DFT results

rVV10 gives CuCdI3 [C2/m] an average of the 4 shortest interatomic distances from the Cu site of 2.604 Å.